{"formula": "CaHgCdF6", "sg": "P-6", "xc": "r2SCAN+rVV10", "volume of the unit cell [Å³]": 108.4, "number of atoms in the cell": 9}
{"formula": "tetragonal IrNi3Hf2Si4", "sg": "P-4m2", "xc": "r2SCAN", "volume of the unit cell (10 atoms) [Å³]": 137.5}
{"formula": "monoclinic ZrHfGe2O8", "sg": "P2", "xc": "r2SCAN", "volume of the unit cell [Å³]": 146.3, "number of atoms in the cell": 12}
{"formula": "cubic AgNi4Mg", "sg": "F-43m", "xc": "r2SCAN", "volume of the unit cell (Z = 4) [Å³]": 305.3}
{"formula": "cubic GdCa3Sb3", "sg": "P2_13", "xc": "r2SCAN", "volume of the unit cell [Å³]": 840.6, "number of atoms in the cell": 28}
{"formula": "monoclinic Pb4SSeTe2", "sg": "Pm", "xc": "LDA", "volume of the unit cell [Å³]": 238.4, "number of atoms in the cell": 8}
{"formula": "tetragonal Ga2ZrMg", "sg": "P4/mmm", "xc": "SOGGA", "volume of the unit cell (4 atoms) [Å³]": 69.44}
{"formula": "rhombohedral RhSrCl6", "sg": "R-3m", "xc": "SevenNet-l3i5 (machine-learned potential)", "remark": "doubtful: it relaxed to a cell whose proportions differ from the given one's by over 8%", "volume of the unit cell (hexagonal axes) [Å³]": 747.7, "number of atoms in the cell": 24}
{"formula": "beta-HgS", "sg": "F-43m", "xc": "LDA", "volume of the unit cell (8 atoms) [Å³]": 197.3}
{"formula": "hexagonal CuFe3Sc2", "sg": "P6_3/mmc", "xc": "r2SCAN", "volume of the unit cell [Å³]": 176.9, "number of atoms in the cell": 12, "volume per atom [Å³]": 14.74}
{"formula": "orthorhombic Cs3Ga2As3O12", "sg": "Cmc2_1", "xc": "r2SCAN", "volume of the unit cell (Z = 4) [Å³]": 1522}
{"formula": "In3AlGa3P2As5", "sg": "Cm", "xc": "r2SCAN", "volume of the unit cell [Å³]": 681.9, "number of atoms in the cell": 28}